ordered Cr<sub>2</sub>Ga<sub>0.5</sub>Al<sub>0.5</sub>C (P-6m2) by r2SCAN, harmonic, at constant volume => C<sub>v</sub> (r2SCAN, harmonic, T = 298 K) 78.8 J/(mol K)